Ta5Ir4Pd (P4/mmm) by r²SCAN → energy of formation -0.58 eV per atom
TbDy2YN4 (P2/m) by r²SCAN → mean electron mass 0.19 electron masses
C8H8Cl2CoN4S2 (C2/c) by HSE → calculated band gap 3.17 eV
YSi (yttrium monosilicide) (Cmcm), using the YGa cell parameters by GGA-PBEsol → calculated band gap 0.00 eV [expt.: unstrained YSi (Cmcm): band gap 0 eV (metallic, no gap)]
P63/mmc Lu(10-11) on C2/m GaTe(20-1) by r2SCAN+rVV10 (remark: this method failed a lab check: work of separation) → work of separation 1.71 J/m²
MnGe2 (I4/mcm) by r²SCAN → largest atomic moment 2.70 μB, magnetisation 0.00 T, size of the spin polarisation at Fermi level 0.00 %, lead of parallel spins over the best other order -18 meV per magnetic atom
Ba5ZrN4F2 (Amm2) by r2SCAN with spin–orbit coupling (remark: The undoped crystal's own electrons and holes change the coefficient by 10 μV/K or more up to 10¹⁸ per cm³ at 900 K, and the second set's often at heavier doping and lower temperature too. Those values hang on the gap, and on giving electrons and holes the same relaxation time. r2SCAN usually makes a gap too narrow. HSE06 gives these bands a gap of 1.81 eV) → undoped Seebeck coefficient (a, 900 K) -496 μV/K, undoped Seebeck coefficient (b, 900 K) -357 μV/K, undoped Seebeck coefficient (c, 900 K) -52 μV/K
BaCdPF (P4/nmm) by r²SCAN → static permittivity 17.0
Ba2Ca3Zn2 (Cmmm) by r²SCAN → nearest neighbours (Ca–Zn) 3.16 Å, nearest neighbours (Ba–Zn) 3.50 Å, nearest neighbours (Ca–Ca) 3.89 Å
Ba3Mn2O8 (R-3m), (10-11) surface, ending in half a plane of Ba over Ba and O, from the bulk band edges by r2SCAN+U → surface electron affinity 1.51 eV
cubic AlP (110)/tetragonal AlGaAs2 (112) [zincblende (110)], fit 2 by HSE (remark: not checked against measurements) → valence offset (film less substrate) -0.94 eV, conduction offset (film less substrate) -0.45 eV
TiSn2V3(PO4)6 (P1) by r2SCAN+U → magnetisation 0.12 T
Cs2CrNp2S6 (C2/m) by r2SCAN+rVV10 → site moments (Cr) 2.91 μB
Ti3RhN (Cmcm) by r²SCAN → nearest neighbours (Ti–N) 2.08 Å, nearest neighbours (Ti–Rh) 2.61 Å
ordered La2PtSi2.5Ge0.5 (Fmm2) by GGA-PBEsol → bulk modulus 100 GPa
CdMnS2 (P3m1) by r²SCAN → largest atomic moment 4.20 μB, magnetisation 0.00 T, lead of parallel spins over the best other order -110 meV per magnetic atom
MgLaPtIn3 (Pmma), -3% biaxial strain in the (001) plane by rMS-RPBEl → density of states within about 0.4 eV of the Fermi level 0.347 states/eV per atom
rutile tin dioxide, O vacancy defect complexed with F incorporated on the O sublattice by PBE0 → transition level above valence band (+3/+1) 2.37 eV
cubic YB6 (111)/rhombohedral CaPdF6 (01-12) by r2SCAN+rVV10 → shortest distance across 1.38 Å, interface dipole -2.39 eV
Ba3Y2O6 (I4/mmm), electrons by HSE06 with spin–orbit coupling → Seebeck coefficient at 300 K (doping 1e+18 per cm³) -555 μV/K, Seebeck coefficient at 300 K (doping 1e+19 per cm³) -357 μV/K, Seebeck coefficient at 300 K (doping 1e+20 per cm³) -160 μV/K, Seebeck coefficient at 300 K (doping 1e+21 per cm³) -24 μV/K
Co2CuGa3 (P4/mmm) by r²SCAN → reflectance (450 nm) 42 %, reflectance (550 nm) 49 %, reflectance (633 nm) 50 %, reflectance (650 nm) 51 %
SnSi5C2 (Pmm2), +3.6% shear strain between [010] and [100] by r²SCAN → mean distance to the nearest neighbour 2.034 Å, shortest distance from C to its first shell of neighbours 1.612 Å, longest distance from C to its first shell of neighbours 1.612 Å
Y2NiIr4Ga3 (P-4m2) by r²SCAN → plasma frequency 3.33 eV, rms Fermi velocity 3.76 ×10⁵ m/s, resistivity times mean free path 18.1 ×10⁻¹⁶ Ω m², lowest plasma frequency 2.02 eV, highest plasma frequency 3.83 eV, resistivity times mean free path along best axis 14.2 ×10⁻¹⁶ Ω m²
ordered MgSn0.5Si0.5N2 (I-42m), at 300 kelvin by r²SCAN → lattice thermal conductivity within one 100 nm grain (a) 22 W/(m K), lattice thermal conductivity within one 100 nm grain (b) 22 W/(m K), lattice thermal conductivity within one 100 nm grain (c) 14 W/(m K)
C4H10CaN2O5 (P-1) by r2SCAN+rVV10 → electrons per atom (filled shells, C 2p) 2.2, band centre from the valence band top (filled shells, C 2p) -5.21 eV, electrons per atom (filled shells, O 2p) 4.8, band centre from the valence band top (filled shells, O 2p) -3.06 eV, electrons per atom (filled shells, N 2p) 4.0, band centre from the valence band top (filled shells, N 2p) -3.90 eV
C11H15LaO10 (P-1) by r2SCAN+rVV10 → electrons per atom (filled shells, La 5d) 1.1, band centre from the valence band top (filled shells, La 5d) -4.54 eV, electrons per atom (filled shells, La 4f) 0.2, band centre from the valence band top (filled shells, La 4f) -3.28 eV, electrons per atom (filled shells, H 1s) 0.5, band centre from the valence band top (filled shells, H 1s) -6.03 eV
Ca2Pt2Cu (Immm) by r²SCAN → width of hyperbolic range 0.00 eV, mean interband ε2 from 800 to 2500 nm 22
CaB12Cl12 (C2/c) by r2SCAN+rVV10 → energy above hull 0.0 meV/atom, cohesive energy 4.79 eV/atom, density 2.00 g/cm³
Ca4InSnP2 (Amm2) by r2SCAN+rVV10 → band centre from the Fermi level (filled shells, Sn 5p) -1.58 eV, electrons per atom (filled shells, P 3p) 4.9, band centre from the Fermi level (filled shells, P 3p) -1.47 eV
Pt3Zn2Ga (Cmmm) by r²SCAN → interband ε2 (0.5 eV) 17, interband ε2 (0.75 eV) 11, interband ε2 (1 eV) 13, interband ε2 (1.25 eV) 14, interband ε2 (1.5 eV) 12, interband ε2 (2 eV) 10
Sr2Ni(BO3)2 (C2/m) by r2SCAN+U shifted to the HSE06 gap → refractive index at 589 nm (at 15° from c) 1.74, refractive index at 589 nm (at 20° from b) 1.80, refractive index at 589 nm (at 23° from a) 1.80
ordered Sc0.25In0.25Al0.5N (Pmm2), neutral In antisite on the Al site (site 2 of 2), 32 atoms/cell by r²SCAN → mean outward shift of the defect site's first shell of neighbours 0.122 Å, largest shift of a host atom 0.135 Å